Computed values

We ran r2SCAN with HSE06 band edges on a native O interstitial in TiSnO4 (I41md) (at the chemical potential limit most favorable to the defect) (remark: further charges may be stable) and found that its formation energy with Fermi level in mid gap is 3.20 eV. We ran r2SCAN with HSE06 band edges on a N vacancy defect in Ba2BN2F (Pnma) (4c site (0.31, 0.25, 0.74), most favorable growth conditions for this defect) and found that its formation energy with Fermi level in mid gap is 0.10 eV. When CsZn4P3 (P4/mmm) is calculated with strained cells' levels (r2SCAN, without spin-orbit coupling), the electrons' deformation potential is 6.1 eV. When Ca4Mg3 (R-3) is calculated with r²SCAN, the states at the Fermi level per eV per atom of its element (Ca 3d) is 0.92. When C8H15Cl3HgN2 (Cc) is calculated with r2SCAN+rVV10, the hole mass (at 2° from c) is 2.4 m_e, the hole mass (along b) is 25 m_e and the hole mass (at 2° from the normal to the bc plane) is 27 m_e. We ran r²SCAN on ErMo6Se8 (R-3) and found that its mean Bader charge (Er) is 1.94 e, its mean Bader charge (Mo) is 0.82 e and its mean Bader charge (Se) is -0.85 e. When LaNi2Au (Pmma) is calculated with r²SCAN, the interband ε2 (0.5 eV) is 68, the interband ε2 (0.75 eV) is 53, the interband ε2 (1 eV) is 39, the interband ε2 (1.25 eV) is 27, the interband ε2 (1.5 eV) is 23 and the interband ε2 (2 eV) is 18. When MgAl2GeN4 (I-42m) is calculated with r²SCAN, the band edge's slope at 300 K (conduction edge at a fixed lattice) is -0.21 meV/K, the band edge's zero point shift (conduction edge at a fixed lattice) is -145 meV and the band edge's shift at 300 K (conduction edge at a fixed lattice) is -176 meV. We ran r²SCAN on Sn2PSe (R-3m) and found that its computed band gap with spin-orbit coupling is 0.00 eV. When HgSnN2 (I-42d) is calculated with r²SCAN, the formation energy is 0.48 eV per atom. When NaH6TeO6F (R3) (at 300 K) is calculated with r2SCAN+rVV10, the cubic forces at classical thermal displacements percent of harmonic is 20, the four phonon percent of heat carrying phonons scattering is 14 and the tunnelling percent of conductivity is 15. When Y2Sc2CSb2 (I4/mmm) is calculated with PET-OMAD-S (machine-learned potential), the formation energy is -1.03 eV per atom.